Calculated properties

We ran rMS-RPBEl on Li2TlICl2 [I-42m] and found that its volume of the conventional unit cell (24 atoms) is 706.1 Å³ and its volume per atom is 29.42 Å³.

When K2NpSbTe4 [P2/m] is calculated with r2SCAN+rVV10, the volume of the conventional unit cell (Z = 1) is 288.2 Å³ and the volume per atom is 36.03 Å³.

We ran r2SCAN on ZrNi6Si6 [P6/mmm] and found that its volume of the conventional unit cell (13 atoms) is 157.3 Å³.

When L12 Pd3Sn is calculated with PET-MAD-S 1.6 (machine-learned potential), the volume of the conventional unit cell (4 atoms) is 64.22 Å³ and the volume per atom is 16.05 Å³.